DFT results

tetragonal Hf2MnIr2NiAl2 in #115, on the lattice of Ti2MnIr2NiAl2
functional: PBEsol
bulk modulus: 309 GPa